Computed values

WC run on MgTiIrIn (F-43m) finished: calculated Eg = 0.89 eV
DFT-r2SCAN run on La2NiCu3Sn4 (P-4m2, tetragonal) finished: ρ_calc = 7.84 g/cm3
PBEsol+D3(BJ) run on Ag2GeS2Te (Cmc21, orthorhombic), strained +1.5% in shear between [010] and [001] finished: E_strain = 0.225 meV atom⁻¹, shear stress = 0.200 GPa
DFT-r2SCAN run on Hg3SnH4 (P-1, triclinic) finished: width of the hyperbolic frequency range = 0.00 eV, average imaginary part of the interband relative permittivity (800–2500 nm) = 28
SCAN+rVV10 run on MoRu2Al (P4/mmm, tetragonal) finished: cell volume per atom = 13.7 A^3/atom
HSE06 + SOC run on Hf3Ir5B2 (P4/mbm, tetragonal) finished: S (undoped, 300 K) = 0 μV/K, S (undoped, 600 K) = 0 μV/K, S (undoped, 900 K) = -2 μV/K
r2SCAN+rVV10 with HSE06 band edges run on Ga2TeS2 (I41md, tetragonal), Ni substitutional on Ga finished: number of unpaired spins in charge state 0 = 3, number of unpaired spins in charge state -1 = 2, number of unpaired spins in charge state -2 = 1
DFT-r2SCAN run on Ni8In (I4/mmm, tetragonal) finished: G-modulus = 84.5 GPa, elastic modulus = 221 GPa, Poisson coefficient = 0.31, ρ_calc = 9.40 g/cm3, modulus of hydrostatic compression = 192 GPa, universal anisotropy index A^U = 0.85
DFT-r2SCAN run on MgTiPd2Bi2 (I-42d, tetragonal) finished: Vzz at the Mg nucleus = 0.103 ×10²¹ V/m², (Vxx − Vyy)/Vzz at the Mg site = 0.00, magnitude of the Mg quadrupole coupling constant = 0.498 MHz, highest NQR transition frequency for Mg = 0.149 MHz, Vzz at the Ti nucleus = -0.42 ×10²¹ V/m², (Vxx − Vyy)/Vzz at the Ti site = 0.00
DFT-r2SCAN run on La2RuAuC (P4/mmm) (remark: metallic, and in good metals electrons carry most of the heat) finished: Pugh's ratio B/G = 2.71, longitudinal elastic wave velocity (vl) = 4.17 km s⁻¹, sound velocity vT (shear mode) = 2.08 km s⁻¹, average speed of sound = 2.33 km s⁻¹, Debye characteristic temperature = 247 K, glass limit of κ_lat = 0.59 W/m-K
DFT-HSE06 run on Cd0.5Mg0.5CN2 (R-3m), random alloy finished: calculated band gap with SOC = 4.03 eV
DFT-r2SCAN run on Pd6PtIn (C2/m) finished: CIELAB lightness = 85, color coordinate a* = 1, color parameter b* = 4
r2SCAN+rVV10 run on Sn4AsTe7 (P-3m1, trigonal) finished: average imaginary part of the interband relative permittivity (800–2500 nm) = 23
r2SCAN + SOC run on La2Fe2In (P4/mbm, tetragonal) finished: magnetocrystalline anisotropy constant = 0.91 MJ/m³, magnetic anisotropy ΔE = 0.34 meV per magnetic atom, anisotropy field = 5.9 T, dimensionless magnetic hardness (κ) = 2.77, upper limit of the energy product = 30 kJ/m³, spin part of the magnetisation = 0.39 T
PET-MAD-S 1.6 (machine-learned potential) run on BaGa3Ge (I4mm, tetragonal) finished: stiffness matrix element C44 = 36.70 GPa, highest Gamma-point phonon wavenumber of the calculated cell = 191.4 cm-1, isotropic Poisson ratio (VRH) = 0.303
DFT-r2SCAN run on Ba2ZnAl2 (Immm, orthorhombic) finished: magnetic moment = 0.15 μB/atom